CaSnO₃(001) [Pnma]/BeTe(110) [F-43m] interface by r²SCAN+rVV10 => work of separation per unit area 1.75 J m⁻², minimum distance across the interface d_min 1.48 angstrom, interface dipole barrier -0.504 eV
P63/mmc V2AlC(0001) on Pm-3m BaZrO3(100) by r²SCAN+rVV10 (remark: this method failed a lab check: work of separation) => work of separation per unit area 1.84 J m⁻²
HfGe₂(010) [Cmcm]/CdS(100) [F-43m] interface by r²SCAN+rVV10 (remark: this method failed a lab check: work of separation) => work of separation per unit area 1.89 J m⁻²
NbO₂(101) [I4₁/a]/Ca₄As₂O(001) [I4/mmm] interface by r²SCAN+rVV10 => work of separation per unit area 0.992 J m⁻², minimum distance across the interface d_min 2.20 angstrom, interface dipole barrier 0.393 eV
TiC(100) [Fm-3m]/ZnRh₂O₄(100) [Fd-3m] interface by r²SCAN+rVV10 (remark: this method failed a lab check: work of separation) => work of separation per unit area 2.28 J m⁻²
In(001) [I4/mmm]/La(100) [Fm-3m] interface by r²SCAN+rVV10 => work of separation per unit area 1.90 J m⁻², minimum distance across the interface d_min 3.15 angstrom, work function of In minus that of La 1.26 eV
PbS(111) [Fm-3m]/BaSe₃(100) [P-42₁m] interface by r²SCAN+rVV10 => work of separation per unit area 0.499 J m⁻², minimum distance across the interface d_min 2.31 angstrom, interface dipole barrier -1.23 eV
Fm-3m La(111) on Pmn21 Cu2CdGeS4(010) by r²SCAN+rVV10 (remark: this method failed a lab check: work of separation) => work of separation per unit area 2.88 J m⁻²
F-43m AlP(110) on Fm-3m K2PtCl6(110) by r²SCAN+rVV10 => work of separation per unit area 0.58 J m⁻², minimum distance across the interface d_min 2.10 angstrom, interface dipole barrier -0.67 eV
SrZrN₂(10-14) [R-3m]/BaZnF₄(010) [Cmc2₁] interface by r²SCAN+rVV10 => work of separation per unit area 0.61 J m⁻², minimum distance across the interface d_min 2.46 angstrom, interface dipole barrier 0.06 eV
NiSb₂(110) [Pnnm]/ZrB₂(10-11) [P6/mmm] interface, fit 3 by r²SCAN+rVV10 => work of separation per unit area 2.37 J m⁻², minimum distance across the interface d_min 2.05 angstrom, work function of NiSb₂ minus that of ZrB₂ 0.570 eV
CoPt(001) [P4/mmm]/CrSb(10-10) [P6₃/mmc] interface by r²SCAN+rVV10 => work of separation per unit area 2.83 J m⁻², minimum distance across the interface d_min 2.58 angstrom, work function of CoPt minus that of CrSb 0.28 eV